## monoclinic MgCd2S2Te in Cm, No. 8
GGA-PBEsol results
unit cell volume: 324.9 Å³
number of formula units Z: 2